{"formula": "Al5BiAs2Se3", "sg": "Pmm2", "xc": "r2SCAN+D3(BJ)", "calculated energy gap [eV]": 0.9}
{"formula": "RbHS", "sg": "Cmcm, orthorhombic", "xc": "M06-SX", "calculated energy gap [eV]": 4.2}
{"formula": "RhCo3", "sg": "Pmmn, orthorhombic", "xc": "HSE", "calculated energy gap [eV]": 0.0}
{"formula": "Pd2PtZr", "sg": "Cmcm, orthorhombic", "xc": "HSE", "calculated energy gap [eV]": 0.0}
{"formula": "CsAsSe3", "sg": "P2_1/c, monoclinic", "xc": "HSE", "calculated energy gap [eV]": 2.1}
{"formula": "Ti2Hf2ScAuBa6O18", "sg": "I4/mmm, tetragonal", "xc": "HSE", "calculated energy gap [eV]": 2.5}
{"formula": "HfSHCl", "sg": "R3m, rhombohedral", "xc": "r²SCAN", "calculated energy gap [eV]": 2.7}
{"formula": "ZrSc", "sg": "Pbcm", "case": "2 + 2 superlattice", "xc": "GGA-PBEsol", "calculated energy gap [eV]": 0.0}
{"formula": "AlAuTi", "sg": "F-43m, cubic", "case": "same cell size and shape as ZrAuAl", "xc": "GGA-PBEsol", "calculated energy gap [eV]": 0.6}
{"formula": "BiAg16Ca7Se16", "sg": "P-3m1, trigonal", "xc": "r2SCANh", "calculated energy gap [eV]": 0.0}
{"formula": "PtMgCe", "sg": "P-62m, hexagonal", "xc": "r²SCAN", "calculated energy gap [eV]": 0.0}
{"formula": "ScSbO4", "sg": "Cmmm, orthorhombic", "case": "-1% (010) biaxial strain", "xc": "HSE", "calculated energy gap [eV]": 3.6}
{"formula": "Mo2InScO8", "sg": "P-3m1, trigonal", "xc": "HSE", "calculated energy gap [eV]": 3.7}
{"formula": "MgAlC", "sg": "R-3m", "xc": "HSE", "calculated energy gap [eV]": 0.0}
{"formula": "ZnPdNiHf", "sg": "F-43m, cubic", "xc": "r²SCAN", "calculated energy gap [eV]": 0.0}
{"formula": "CaAuScTe3", "sg": "Cmcm", "xc": "HSE", "calculated energy gap [eV]": 0.9}